Simulation summary

r²SCAN+DMFT at 600 K with no U on the anions, paramagnetic, from the conductivity under 0.5 eV predicts that VTi₄N₄ [I4/m] has a plasma energy ħω_p from σ1(ω) below 0.5 eV in dynamical mean-field theory of 4.25 eV.